Computed values

r2SCAN gives MgCaS2 (Cmcm) an E − E(R-3m) of 67.83 meV per atom.